intermetallic La₄PdAl₁₂ in Im3̄m, No. 229 / r2SCAN / real dielectric function ε_1(633 nm) -1.6 / imaginary relative permittivity (2nk) at 633 nm 28
intermetallic CaY₂Au₄Al in R3̄m, No. 166 / r2SCAN / real dielectric function ε_1(633 nm) -6.3 / imaginary relative permittivity (2nk) at 633 nm 17
intermetallic PdIn₆Sn₂ in Amm2, No. 38 / r2SCAN / real dielectric function ε_1(633 nm) -32 / imaginary relative permittivity (2nk) at 633 nm 25
BaNiAgP in P4/nmm / r2SCAN / real dielectric function ε_1(633 nm) -1.2 / imaginary relative permittivity (2nk) at 633 nm 8.8